{"formula": "AgMg2AlTe4", "sg": "I-42m", "case": "V on Mg's site", "xc": "r²SCAN+rVV10 with HSE06 band edges", "remark": "further charges may be stable", "emission linewidth at room temperature for electron capture by the +1 charge state [eV]": 0.29}
{"formula": "Al2B3N5", "sg": "R3m", "case": "-2.25% biaxial strain in the (0001) plane", "xc": "LDA", "strain energy [meV atom⁻¹]": 17.53, "average in-plane normal stress (+ tensile, − compressive) [GPa]": -16.98}
{"formula": "HfZrNbTe6", "sg": "P3m1", "case": "+0.8% biaxial strain in the (0001) plane", "xc": "r²SCAN+rVV10", "DOS near E_F (about ±0.2 eV) [states/eV per atom]": 0.428, "strain energy [meV atom⁻¹]": 1.182, "average in-plane normal stress (+ tensile, − compressive) [GPa]": 0.796}
{"formula": "SrRh6Sn3As", "sg": "P-6m2", "case": "neutral strontium interstitial, calculated in a cell of 33 atoms", "xc": "r2SCAN", "DOS near E_F (about ±0.4 eV) [states/eV per atom]": 0.375}
{"formula": "LaFePdSb2", "sg": "P2_1/m", "xc": "r2SCAN", "ρλ along the worst axis [×10⁻¹⁶ Ω m²]": 47.9}
{"formula": "Pd14ZnAl", "sg": "P4/mmm", "xc": "r2SCAN", "real part of the dielectric constant at a wavelength of 633 nm": -14, "imaginary part of the relative permittivity at 633 nm": 20}
{"formula": "alpha-Al2O3", "sg": "R-3c", "case": "Zr on Al's site next to Zr on Al's site", "xc": "r2SCAN", "E_bind ((Zr_Al–Zr_Al)^•• from Zr_Al^• + Zr_Al^•, > 0 is attractive) [eV]": -0.29, "E_bind ((Zr_Al–Zr_Al)^• from Zr_Al^× + Zr_Al^•, > 0 is attractive) [eV]": 1.04, "E_bind ((Zr_Al–Zr_Al)^× from Zr_Al^× + Zr_Al^×, > 0 is attractive) [eV]": 1.67, "E_bind ((Zr_Al–Zr_Al)′ from Zr_Al′ + Zr_Al^×, > 0 is attractive) [eV]": 2.45, "E_bind ((Zr_Al–Zr_Al)′′ from Zr_Al′ + Zr_Al′, > 0 is attractive) [eV]": 2.06}
{"formula": "NbAl2", "sg": "Pnma", "xc": "r2SCAN", "density [g cm⁻³]": 5.03, "formation energy with respect to competing phases [meV atom⁻¹]": 33, "E_coh [eV atom⁻¹]": 4.96, "density of states at the Fermi energy [per eV per atom]": 0.41}